DFT results

triclinic BiY3O6 [P-1, no. 2] was studied in r2SCAN+rVV10, where its density equals 6.17 g/cc, its E_hull (compound itself excluded from the hull) equals 84 meV per atom and its cohesion energy equals 6.47 eV/atom.

tetragonal GaRh5P [P4/mmm, no. 123] was studied in DFT (r2SCAN), where its density equals 10.48 g/cc, its avg. NN distance rNN equals 2.463 Å, its length of lattice vector a equals 3.908 Å, its c-axis lattice parameter equals 6.383 Å and its Rh-site bond distance averaged over the first neighbor shell equals 2.577 Å.

Within DFT (r2SCAN), orthorhombic Ti5B6 [Cmmm, no. 65] is found to have a density of 4.59 g/cc, an E_hull (compound itself excluded from the hull) of 3 meV per atom, a cohesion energy of 6.44 eV/atom and a density of states at the Fermi level of 0.36 per eV per atom.

orthorhombic PbHf2SiO8 [Cmm2, no. 35] was studied in hybrid DFT (HSE06), where its density equals 8.721 g/cc, its avg. NN distance rNN equals 1.918 Å, its length of lattice vector a equals 6.617 Å, its lattice constant b equals 6.652 Å, its c-axis lattice parameter equals 6.232 Å and its ⟨dNN⟩ (Pb site, 6-fold coordination) equals 2.148 Å.

Within r2SCAN+U, BaCu2O4 [I41/a] is found to have a density of 5.85 g/cc and an E_hull (compound itself excluded from the hull) of 47 meV per atom.

rhombohedral InScTe2 [R-3m, no. 166] was studied in DFT (r2SCAN), where its density equals 5.59 g/cc, its E_hull (compound itself excluded from the hull) equals 24 meV per atom, its cohesion energy equals 3.73 eV/atom and its density of states at the Fermi level equals 0.10 per eV per atom.

When Y2WO6 (P21/m) is measured, the density is 6630 kg/m³, or 6.63 g/cm³. Within DFT (r2SCAN), monoclinic yttrium oxytungstate is found to have a density of 6.79 g/cc, an E_hull (compound itself excluded from the hull) of -52 meV per atom and a cohesion energy of 7.02 eV/atom.

Within r2SCAN+rVV10, non-crystalline SnGeInOx (Sn:Ge:In = 47:30:23) (remark: a learned potential made the glass) is found to have a density of 6.055 g/cc, an elastic modulus of 100.002 GPa, a mean cation coordination number of 5.411, a mean bond distance of 2.023 Å and an energy of formation from the elements of -1.745 eV/atom.

Within r2SCAN+rVV10, non-crystalline Ge–Se–S (38 at.% Ge, 29 at.% Se and 33 at.% S) (remark: a learned potential made the glass) is found to have a density of 3.696 g/cc, an elastic modulus of 21.628 GPa, a mean number of nearest neighbours of 2.733, a mean bond distance of 2.319 Å and an energy of formation from the elements of -0.224 eV/atom.

non-crystalline Sb–Te–S (7 at.% Sb, 79 at.% Te and 14 at.% S) was studied in r2SCAN+rVV10 (remark: a learned potential made the glass), where its density equals 5.46 g/cc.

Within r2SCAN+rVV10, cubic Cr3MgRb4Cl12 [Im-3, no. 204] is found to have a density of 3.22 g/cc and a cohesion energy of 3.56 eV/atom.

Ce2Nd2O7 [Fd-3m] was studied in r2SCAN+rVV10, where its density equals 6.72 g/cc and its E_hull (compound itself excluded from the hull) equals 65 meV per atom.

Within r2SCAN+rVV10, amorphous Ta48Hf26Al15Nb11 oxide (remark: a learned potential made the glass) is found to have a density of 7.035 g/cc, an elastic modulus of 95.5 GPa, a mean cation coordination number of 5.53, a mean bond distance of 1.981 Å and an energy of formation from the elements of -3.18 eV/atom.

Within DFT (r2SCAN), monoclinic Pd2AsTe [P2_1/c, no. 14] is found to have a density of 8.76 g/cc, an E_hull (compound itself excluded from the hull) of 46 meV per atom, a cohesion energy of 3.66 eV/atom and a density of states at the Fermi level of 0.48 per eV per atom.

non-crystalline SnZnSiInOx (Sn:Zn:Si:In = 44:30:14:12) was studied in r2SCAN+rVV10 (remark: a learned potential made the glass), where its density equals 5.77 g/cc.

Within r2SCAN+U, monoclinic RuCoF5 [C2/c, no. 15] is found to have a density of 4.65 g/cc.

In the lab, K2Se (Fm-3m) shows a cohesive energy of 2.7 eV per atom (heats of formation). In the lab, K2Se (phase not stated) shows a density of 2.29 g/cm³ (cubic). Within r2SCAN+rVV10, orthorhombic K2Se (dipotassium selenide) [Pnma, no. 62] is found to have a density of 2.62 g/cc, an E_hull (compound itself excluded from the hull) of -171 meV per atom and a cohesion energy of 2.81 eV/atom.

non-crystalline MgAlSiOx (Mg:Al:Si = 38:31:31) was studied in r2SCAN+rVV10 (remark: a learned potential made the glass), where its density equals 2.84 g/cc.

ErAuSn [P63mc] was studied in DFT (r2SCAN), where its density equals 11.62 g/cc, its E_hull (compound itself excluded from the hull) equals 70 meV per atom and its density of states at the Fermi level equals 0.11 per eV per atom.

orthorhombic Al3Zn3Ti2 [Pmmm, no. 47] was studied in DFT (PBEsol), where its density equals 5.26 g/cc, its E_hull (compound itself excluded from the hull) equals -4 meV per atom and its density of states at the Fermi level equals 0.39 per eV per atom.

Within r2SCAN+rVV10, amorphous Si oxynitride with 16% N (remark: a learned potential made the glass; the cells have voids) is found to have a density of 2.40 g/cc.

orthorhombic AlYTe3 [Pnma, no. 62] was studied in DFT (r2SCAN), where its density equals 4.93 g/cc, its E_hull (compound itself excluded from the hull) equals 122 meV per atom and its cohesion energy equals 3.91 eV/atom.

tetragonal Pd2CoMn2 [I4/mmm, no. 139] was studied in DFT (r2SCAN), where its density equals 9.18 g/cc, its E_hull (compound itself excluded from the hull) equals 165 meV per atom, its cohesion energy equals 4.15 eV/atom and its density of states at the Fermi level equals 0.46 per eV per atom.

Within DFT (r2SCAN), monoclinic V16Sn3PdO48 [P2, no. 3] is found to have a density of 3.43 g/cc, an E_hull (compound itself excluded from the hull) of 42 meV per atom and a cohesion energy of 5.55 eV/atom.

orthorhombic MoLu2N4 [Pnma, no. 62] (non-spin-polarized) was studied in DFT (r2SCAN), where its density equals 8.28 g/cc and its cohesion energy equals 6.20 eV/atom.

Within r2SCAN+rVV10, amorphous Ge24Se63S7Te6 (remark: a learned potential made the glass) is found to have a density of 4.101 g/cc, an elastic modulus of 14.027 GPa, a mean number of nearest neighbours of 2.490, a mean bond distance of 2.380 Å and an energy of formation from the elements of -0.138 eV/atom.

VCo2Pt [R-3m] was studied in DFT (r2SCAN), where its density equals 12.09 g/cc, its E_hull (compound itself excluded from the hull) equals 128 meV per atom, its cohesion energy equals 5.16 eV/atom and its density of states at the Fermi level equals 0.62 per eV per atom.

trigonal PaCmFe4 [P-3m1, no. 164] was studied in DFT (r2SCAN), where its density equals 11.83 g/cc, its E_hull (compound itself excluded from the hull) equals 43 meV per atom, its cohesion energy equals 4.77 eV/atom and its density of states at the Fermi level equals 1.04 per eV per atom.

monoclinic Al4Mg4Cr3 [Cm, no. 8] was studied in DFT (r2SCAN), where its density equals 3.139 g/cc, its avg. NN distance rNN equals 2.802 Å, its length of lattice vector a equals 8.815 Å, its lattice constant b equals 4.206 Å, its c-axis lattice parameter equals 10.80 Å and its cell angle beta (conventional cell) equals 107.5 degrees.

Within DFT (r2SCAN), monoclinic RuZnY2O6 [P2_1/c, no. 14] is found to have a density of 5.81 g/cc, an E_hull (compound itself excluded from the hull) of 62 meV per atom and a cohesion energy of 5.90 eV/atom.

tetragonal Mo3Ta3C [P4/nmm, no. 129] was studied in DFT (r2SCAN), where its density equals 13.34 g/cc, its E_hull (compound itself excluded from the hull) equals 45 meV per atom, its cohesion energy equals 7.25 eV/atom and its density of states at the Fermi level equals 0.41 per eV per atom.

Within r2SCAN+rVV10, non-crystalline Ge–Sb–Te (15 at.% Ge, 10 at.% Sb and 75 at.% Te) (remark: a learned potential made the glass) is found to have a density of 5.668 g/cc, an elastic modulus of 21.746 GPa, a mean number of nearest neighbours of 2.563, a mean bond distance of 2.781 Å and an energy of formation from the elements of 0.058 eV/atom.